DFT results

crystal	symmetry	method	result
YLuSi2O7	#5	TPSS	cell volume (22 atoms) 280.6 Å³
Al2IrO5	#164	r²SCAN	cell volume (Z = 1) 96.24 Å³
RuSb	#62	r²SCAN	cell volume 148.0 Å³; number of formula units Z 4; volume per atom 18.50 Å³
ZrIrPt2	#123	r²SCAN	cell volume (4 atoms) 63.76 Å³; volume per atom 15.94 Å³
Ca4WSnO8	#123	r²SCAN	cell volume 187.8 Å³; number of atoms in the cell 14
LiEu2CuSb2	#51	r²SCAN	cell volume 304.7 Å³; number of atoms in the cell 12
Mg4HfAg5	P4/mmm	r²SCAN	cell volume 182.6 Å³; number of formula units Z 1; volume per atom 18.26 Å³
K2MgZnF6	#225	PET-MAD-S 1.6 (machine-learned potential)	cell volume (40 atoms) 515.3 Å³